Calculated properties

According to r2SCAN+rVV10 with HSE06 band edges, cubic indium phosphide (110)/tin selenide (100) [Pnma] has an Ev(InP) - Ev(SnSe) of -0.22 eV and an Ec(InP) - Ec(SnSe) of 0.18 eV.
At the r2SCAN+rVV10 with HSE06 band edges level, trigonal calcium iodide (0001)/rosiaite-type lead metaantimonate (11-20) shows an Ev(CaI2) - Ev(PbSb2O6) of 0.859 eV and an Ec(CaI2) - Ec(PbSb2O6) of 1.92 eV.
According to r2SCAN+rVV10 with HSE06 band edges, tetragonal barium orthoplumbate (110)/cubic cadmium telluride (110) has an Ev(Ba2PbO4) - Ev(CdTe) of -1.65 eV and an Ec(Ba2PbO4) - Ec(CdTe) of -0.53 eV.
At the r2SCAN+rVV10 with HSE06 band edges level, monoclinic Ga4GeO8(20-1)/tetragonal strontium disulfide (100) shows an Ev(Ga4GeO8) - Ev(SrS2) of -3.96 eV and an Ec(Ga4GeO8) - Ec(SrS2) of -2.08 eV.
At the r2SCAN+rVV10 with HSE06 band edges level, I4/mmm Dy2O2Te(103) on F-43m InP(110) (remark: 4f levels left out) shows an Ev(Dy2O2Te) - Ev(InP) of 0.190 eV and an Ec(Dy2O2Te) - Ec(InP) of 0.475 eV.
According to r2SCAN+rVV10 with HSE06 band edges, silicon carbide (110) [F-43m]/tetragonal Ga2AsP(112) [zincblende (110)] has an Ev(SiC) - Ev(Ga2AsP) of -1.41 eV and an Ec(SiC) - Ec(Ga2AsP) of -0.942 eV.
According to r2SCAN+rVV10 with HSE06 band edges, cubic zinc selenide (110)/orthorhombic molybdenum trioxide (100) has an Ev(ZnSe) - Ev(MoO3) of 2.63 eV and an Ec(ZnSe) - Ec(MoO3) of 1.76 eV.
According to r2SCAN+rVV10 with HSE06 band edges, β-TeO3(11-20)/cubic cadmium sulfide (110) has an Ev(TeO3) - Ev(CdS) of -1.91 eV and an Ec(TeO3) - Ec(CdS) of -0.87 eV.